formula & space group & method & DOS at the Fermi level [per eV per atom] \\
\hline
AgBi$_{6}$S$_{9}$ & #12 & r2SCAN+rVV10 & 0.13 \\
La$_{2}$TiN$_{3}$ & #15 & r2SCAN meta-GGA & 0.36 \\
Mg$_{3}$ZrNi$_{8}$ & #160 & r2SCAN meta-GGA & 0.73 \\
ZrPd$_{8}$Zn$_{2}$ & #12 & r2SCAN meta-GGA & 0.51 \\
Sc$_{2}$NiAs$_{2}$ & #194 & r2SCAN meta-GGA & 0.25 \\
LaBC & #19 & r2SCAN meta-GGA & 0.31 \\
KLi$_{2}$Ga$_{2}$Ge$_{2}$ & #166 & r2SCAN meta-GGA & 0.17 \\
MgPt$_{5}$Bi & #123 & r2SCAN meta-GGA & 0.43 \\
Mg$_{2}$Ni$_{7}$ & #12 & r2SCAN meta-GGA & 0.78 \\
Eu$_{5}$O$_{4}$(SeO$_{3}$)$_{2}$I$_{3}$ & #12 & r2SCAN meta-GGA & 0.55 \\
Y$_{2}$Ti$_{4}$Ga$_{3}$C$_{3}$ & #15 & r2SCAN meta-GGA & 0.35 \\
ScMgZnSn & #47 & r2SCAN meta-GGA & 0.31 \\
Y$_{8}$CAs$_{3}$Se$_{3}$ & #166 & r2SCAN+rVV10 & 0.48 \\
Ag$_{9}$ZnGa$_{2}$ & #123 & r2SCAN meta-GGA & 0.30 \\
La2HgGe2 & P4/mbm & r2SCAN meta-GGA & 0.51 \\
MnPaGe$_{2}$O$_{8}$ & #119 & r2SCAN+U & 0.047 \\